PBEsol+SOC run on hexagonal DyZnSi in P-6m2 (remark: another spin order may be lower) finished: total spin moment = 4.7 μB/formula unit
TASK run on tetragonal SrMnSn in P4/nmm (remark: not the ground state) finished: total magnetic moment = 4.82 μB/formula unit
vdW-DF2 run on trigonal KFeMo2O8 in P-3m1 (remark: other calculations of this phase find no net moment) finished: magnetic moment = 5.00 μB/formula unit
r2SCAN run on orthorhombic Fe2PdNi5 in Pmmm (remark: another spin order may be lower) finished: magnetic moment per formula unit = 10.15 μB
PBE run on CaMgFe4O8 in R3m (remark: another spin order may be lower) finished: total spin moment = 8.14 μB per formula unit
r²SCAN+rVV10 run on Ge3Se4 in C2/m finished: total magnetic moment = 0.00 μB per formula unit
HSE06 run on monoclinic Fe2CoPt3 in P2/m (remark: another spin order may be lower) finished: total magnetic moment per formula unit = 10.57 μB
r2SCAN run on orthorhombic BeSe in Pmmn finished: total magnetic moment = 0.00 μB per formula unit
LDA run on tetragonal CaMo2O4 in I41/amd finished: magnetic moment per formula unit = 0.00 μB
r2SCAN run on Ru6Co6CuNi3 in Fmm2 (remark: another spin order may be lower) finished: magnetic moment = 15.77 μB/formula unit
r2SCAN run on cubic FeCoGe2 in Pm-3m finished: magnetic moment = 1.21 μB per formula unit
PBEsol+SOC run on Co4Ni in Immm finished: net moment = 7.07 μB per formula unit